Crystal & Symmetry & Case & Functional & Remark & Result & expt. \\
\hline
Au$_{6}$Sn$_{2}$Bi$_{3}$Sb & Amm2, orthorhombic & -1.6% uniaxial strain along [001] & r²SCAN & - & DOS within ~0.4 eV of E$_{F}$ 0.429 states/eV per atom; strain energy per atom 2.808 meV atom⁻¹; applied uniaxial stress (σ > 0 for tension) -2.364 GPa & - \\
Bi$_{25}$GaO$_{39}$ & P1, triclinic & $\mathrm{N_{O}}$, site 1a at 0.32 0.53 0.42, in the growth that favours it most & r²SCAN with HSE06 band edges & - & ΔH$_{f}$ (E$_{F}$ = E$_{VBM}$ + E$_{g}$/2) 2.69 eV & - \\
ZnInPS & R3m, rhombohedral & - & HSE06 + spin-orbit coupling & - & undoped Seebeck coefficient at 900 K in the density-of-states scattering model -916 uV/K & - \\
Sr$_{2}$MgBi$_{2}$ & Cmc2$_{1}$, orthorhombic & - & PBEsol & - & lowest optical phonon frequency at Γ (imaginary shown as negative) 44.97 cm^-1 & - \\
monoclinic FeNbO4 & P2/c & at 600 K & r²SCAN+U & - & phononic part of the thermal conductivity 4.2 W/m-K; lattice contribution to thermal conductivity in the isotopically pure limit 4.2 W/m-K; lattice thermal conductivity of a polycrystal with 100 nm grains 3.5 W/m-K; thermal diffusivity of the lattice 1.2 mm²/s; volumetric heat capacity at constant volume 3.49 MJ/(m³ K); heat-capacity-weighted anharmonic linewidth (% of frequency) 4.8 & - \\
AgBi$_{3}$Se$_{5}$ & C2/m, monoclinic & - & r²SCAN+rVV10 & - & pressure coefficient of the band gap dE_g/dP -16.8 meV/GPa; computed dE_g/d ln V 0.74 eV; computed direct-gap volume deformation potential a$_{V}$ 1.12 eV; bulk modulus of elasticity 44.3 GPa & - \\
K2PdRh2O6 & C2/m & - & HSE06 & - & computed band gap 2.30 eV & - \\
Cs$_{3}$Pb$_{2}$I$_{3}$Br$_{4}$ & Immm, orthorhombic & - & r²SCAN+rVV10 & - & mean atoms-in-molecules (AIM) basin volume for Cs 43.9 Å3; mean atoms-in-molecules (AIM) basin volume for Pb 24.6 Å3; mean atoms-in-molecules (AIM) basin volume for I 53.1 Å3; mean atoms-in-molecules (AIM) basin volume for Br 46.2 Å3 & - \\
barium calcium tungstate (Ba$_{2}$CaWO$_{6}$) & I4/m, tetragonal & $\mathrm{K_{Ba}}$ & r²SCAN with HSE06 band edges & - & PL band width W(300 K) for electron capture by the 0 state 0.74 eV & - \\
Cr$_{4}$AlN$_{3}$ & P6$_{3}$/mmc, hexagonal & - & r²SCAN+rVV10 & doubtful: it includes the strain energy of another functional's geometry & ΔH$_{f}$ -0.61 eV atom⁻¹ & - \\
HfTi2Fe3Al6 & Imm2 & on the lattice of HfTi2Ru3Al6 & PBEsol & - & lowest optical phonon frequency at Γ (imaginary shown as negative) 82.64 cm^-1 & - \\
rock-salt BaO & Fm-3m & on the r2SCAN structure & evGW0 & - & computed band gap 4.06 eV & band gap = 3.9 eV \\
Pb$_{2}$Pd(SeO$_{3}$)$_{2}$Cl$_{2}$ & P2$_{1}$/c, monoclinic & - & r²SCAN & - & vibrational frequency with the highest IR intensity 711 cm^-1; infrared intensity I$_{IR}$ of the strongest IR-active phonon 1318 km/mol; total IR intensity 6650 km/mol; highest polar LO phonon frequency 802 cm^-1 & - \\
LaLuO$_{3}$(100) on a Na$_{2}$S$_{5}$(110) substrate & - & - & r²SCAN+rVV10 with HSE06 band edges & - & band offset VBM(LaLuO$_{3}$) − VBM(Na$_{2}$S$_{5}$) -0.750 eV; band offset CBM(LaLuO$_{3}$) − CBM(Na$_{2}$S$_{5}$) 3.03 eV & - \\
NaF$_{2}$H & P6$_{3}$/mmc, hexagonal & - & HSE06 & - & computed band gap 9.23 eV & - \\
EuIn2As2 & P63/mmc & - & BLYP & - & ΔH$_{f}$ -0.65 eV atom⁻¹ & - \\
WVC$_{2}$ & P31m, trigonal & - & r²SCAN & - & DOS within ~0.4 eV of E$_{F}$ 0.342 states/eV per atom & - \\
hexagonal NbN(10-11) deposited on cubic La$_{2}$O$_{3}$(110) & - & - & r²SCAN+rVV10 & - & shortest distance across the interface 1.97 Å; interface dipole 3.14 eV & - \\
GaGeTe3 & P-31m & - & r²SCAN+rVV10 & - & theoretical density 5.820 g/cm³; avg. NN distance r$_{NN}$ 2.599 Å; a-axis lattice constant 6.961 Å; c-axis lattice parameter 7.142 Å; mean distance between the gallium site and the 6 closest atoms 2.869 Å & - \\
ZnTi(BO3)2 & P21/c & at 600 K & r²SCAN & - & force from third-order IFCs as % of that from second-order IFCs at classical thermal displacements 19; percentage share of four-phonon interactions in the scattering of heat-conducting phonons 20; percentage contribution of tunneling to thermal conductivity 40 & - \\
C$_{11}$H$_{11}$CuNO$_{7}$ & P-1, triclinic & - & r²SCAN+rVV10 & - & N 2p orbital occupancy per atom 3.5; VBM-referenced center of mass of the occupied N 2p partial DOS -5.12 eV; H 1s orbital occupancy per atom 0.5; VBM-referenced center of mass of the occupied H 1s partial DOS -6.52 eV; Cu 3d orbital occupancy per atom 9.2; VBM-referenced center of mass of the occupied Cu 3d partial DOS -1.84 eV & - \\
BaAuTeF & P4/nmm & - & r²SCAN + spin-orbit coupling & The undoped crystal's own electrons and holes change the coefficient by 10 μV/K or more up to 10¹⁸ per cm³ at 900 K, and the second set's often at heavier doping and lower temperature too. Those values hang on the gap, and on giving electrons and holes the same relaxation time. r2SCAN usually makes a gap too narrow. HSE06 gives these bands a gap of 1.33 eV & intrinsic carrier concentration n$_{i}$ at T = 600 K 1.8e+16 cm^-3; intrinsic carrier concentration n$_{i}$ at T = 900 K 5.1e+17 cm^-3 & - \\
Tl$_{2}$TbHoS$_{4}$ & P2/m, monoclinic & - & r²SCAN+rVV10 & 4f levels left out & energy above the convex hull 0.0 meV atom⁻¹; theoretical density 6.97 g/cm³; formation energy E$_{f}$ calculated with spin–orbit coupling (SOC) -1.701 eV atom⁻¹ & - \\
Pd$_{3}$AlGa$_{2}$O$_{6}$ & C2/m, monoclinic & - & r²SCAN & - & theoretical density 7.340 g/cm³; avg. NN distance r$_{NN}$ 1.943 Å; a-axis lattice constant 5.016 Å; b-axis length 8.688 Å; c-axis lattice parameter 6.267 Å; β angle of the conventional unit cell 105.5 deg & - \\